DFT results

1. LiPbVO4 (space group Fdd2): r²SCAN mean atomic volume 13.4 Å3/atom
2. Sr2Ru2Ge (space group Immm): r²SCAN mean atomic volume 22.9 Å3/atom
3. AlB2-type NbB2 (space group P6/mmm): r²SCAN mean atomic volume 9.2 Å3/atom
4. Fe2GaN3 (space group Imm2), (100) plane strained biaxially by +1.2%: PBEsol mean atomic volume 10.2 Å3/atom
5. Cr2SeS2 (space group C2/m): r2SCAN+rVV10 mean atomic volume 18.3 Å3/atom
6. EuIrP (space group P213): r²SCAN mean atomic volume 20.4 Å3/atom
7. Cs2Mg(TeO3)2 (space group R-3m): r2SCAN+rVV10 mean atomic volume 18.6 Å3/atom
8. ordered In0.5Al0.5P (space group P-4m2): LDA mean atomic volume 22.3 Å3/atom